Calculated properties

orthorhombic antiperovskite Ba3SiO, carriers: electrons; HSE06 hybrid DFT; min[E_CB2(k) − E_CB1(k)] for k near the CBM (HSE06, up to 5 eV) 0.13 eV
α-SrHPO4 in P-1, carriers: electrons; HSE06 hybrid DFT; min[E_CB2(k) − E_CB1(k)] for k near the CBM (HSE06, up to 5 eV) 1.62 eV